| compound | space group | case | measured | theory | remark | result |
|---|---|---|---|---|---|---|
| orthorhombic Bi3Zn4Ba2P | C222, #21 | (001) biaxial strain, ε_∥ = +3%, ε_⊥ = 0 | - | GGA-PBEsol | - | lowest optical phonon at the zone centre (negative if imaginary) 33.67 cm⁻¹ |
| Au4Zn5 | C2/m | - | - | r²SCAN | - | states at Fermi level with spin-orbit coupling 0.25 per eV per atom |
| monoclinic Ca3Si2P4 | P2_1/c, #14 | - | - | r²SCAN | - | static dielectric constant 14.5 |
| orthorhombic Ag2TlPO4 | I222, #23 | - | - | r²SCAN + SOC | - | valence spin splitting 0.00 meV; valence spin splitting coefficient α 0.06 eV Å; conduction spin splitting 3 meV; conduction spin splitting coefficient α 0.13 eV Å |
| Ti5NbC5 | C2/m | (010) surface, ending in Ti5NbC5 over Ti5NbC5 | - | r²SCAN | - | outer atoms move out from slab middle (Nb) -0.12 Å; outer atoms move out from slab middle (C) 0.05 Å |
| P-43m Cu3NbSe4(110) on Pmc21 AlGaN2(100) [wurtzite (11-20)] | - | - | - | r²SCAN+rVV10 with HSE06 band edges | - | valence offset (film less substrate) 1.31 eV; conduction offset (film less substrate) -0.93 eV |
| tetragonal Bi3O4At | P4/mmm, #123 | - | - | MGGAC | - | hole mass (harmonic mean over directions) 0.569 m_e; median energy of the optical transitions 5.795 eV |
| monoclinic Rh2Y2Si | C2/c, #15 | - | - | r²SCAN | - | states at the Fermi level per eV per atom of its element (Y 4d) 0.77; states at the Fermi level per eV per atom of its element (Rh 4d) 0.38; states at the Fermi level per eV per atom of its element (Si 3p) 0.47 |
| monoclinic ZnHfBaAs3 | P2_1/m, #11 | - | - | r²SCAN+rVV10 | - | theoretical band gap 0.00 eV |
| orthorhombic PtIrZr2 | Pmc2_1, #26 | - | - | r²SCAN | metallic, and in good metals electrons carry most of the heat | bulk over shear modulus 3.76; longitudinal sound speed 4.37 km/s; transverse sound speed 1.94 km/s; mean sound speed 2.18 km/s; Debye temperature 245 K; minimum lattice thermal conductivity 0.65 W/(m K) |
| orthorhombic ordered Hf0.5Zr1.5Ni | Fmm2, #42 | - | - | r²SCAN | - | plasma frequency 2.73 eV; rms Fermi velocity 2.42 ×10⁵ m/s; resistivity times mean free path 17.3 ×10⁻¹⁶ Ω m²; lowest plasma frequency 2.53 eV; highest plasma frequency 3.05 eV; resistivity times mean free path along best axis 13.9 ×10⁻¹⁶ Ω m² |
| ScTaP2 | R-3m | - | - | r²SCAN | - | lowest optical phonon at the zone centre (negative if imaginary) 127.2 cm⁻¹ |
| monoclinic AsOF | Cc, #9 | (100) biaxial strain, ε_∥ = +3%, ε_⊥ = 0 | - | HSE06+BSE | - | binding energy of the lowest direct exciton 1.335 eV; energy of the lowest bright exciton 4.321 eV; refractive index at 589 nm with excitons 1.873 |
| tetragonal ordered Sr0.5Ca2.5Zn2 | P4/mmm, #123 | - | - | r²SCAN | - | formation energy -0.17 eV per atom |
| triclinic niobium(V) bromide | P-1, #2 | - | NbBr5 (phase not stated): formation enthalpy = -556.84 kJ/mol (298 K) | rVV10 | - | formation energy -0.86 eV per atom |
| BaZnSi | P63/mmc | - | - | HSE06 + SOC | - | undoped Seebeck coefficient (300 K) 1 μV/K |